FeRhNi4 (Amm2)
functional: r2SCAN
volume of the conventional unit cell (Z = 2): 136.7 Å³

orthorhombic Ti3Ta2NbW3Al3 (No. 35)
functional: r2SCAN
volume of the conventional unit cell: 394.5 Å³
number of formula units Z: 2

tetragonal ZnIn2 (No. 140)
functional: LDA
volume of the conventional unit cell: 249.7 Å³
number of formula units Z: 4

tetragonal Pt12Al3Sb (No. 123)
functional: r2SCAN
volume of the conventional unit cell (16 atoms): 242.9 Å³

orthorhombic MgCdGe2O4 (No. 25)
functional: r²SCAN+D3(BJ)
volume of the conventional unit cell: 114.5 Å³
number of formula units Z: 1

tetragonal CsGa5Te8 (No. 119)
functional: r²SCAN+rVV10
volume of the conventional unit cell: 927.1 Å³
number of formula units Z: 2
volume per atom: 33.11 Å³

CdZnSSe (P3m1)
functional: HSE06
volume of the conventional unit cell (12 atoms): 292.0 Å³
volume per atom: 24.33 Å³

tetragonal Nb5Si3 (No. 140)
functional: r2SCAN
volume of the conventional unit cell: 515.2 Å³
number of atoms in the cell: 32

Al2P2Se5S (Cm)
functional: PET-OMAD-S+D3(BJ) (machine-learned potential)
volume of the conventional unit cell: 456.8 Å³
number of formula units Z: 2

trigonal AuCoAs2 (No. 164)
functional: PET-OMat-S (machine-learned potential)
volume of the conventional unit cell (4 atoms): 67.93 Å³

monoclinic Lu4Co2Sn5 (No. 12)
functional: r2SCAN
volume of the conventional unit cell (Z = 2): 485.7 Å³

orthorhombic BaAu2GeS2Se2 (No. 18)
functional: LDA
volume of the conventional unit cell: 391.3 Å³
number of formula units Z: 2